Simulation summary

Formula & Symmetry & Functional & Remark & Result \\
\hline
Zn$_{3}$LiNaO$_{4}$ & Cm, No. 8 & DFT-r2SCAN & - & unit cell volume (18 atoms) 204.8 Å³; volume per atom 11.38 Å³ \\
hcp Cd & P63/mmc & LAK & - & unit-cell volume 49.23 Å³; number of atoms in the cell 2; volume per atom 24.61 Å³ \\
Mo$_{2}$V$_{3}$Hf$_{2}$ & R-3m, No. 166 & DFT-HSE06 & doubtful: this method may have relaxed the cell to another structure than the given one & unit cell volume (hexagonal axes, Z = 3) 342.7 Å³ \\
Zn$_{4}$Ru$_{2}$Y$_{3}$ & C2/m, No. 12 & DFT-r2SCAN & - & cell volume 349.4 Å³; number of formula units Z 2; volume per atom 19.41 Å³ \\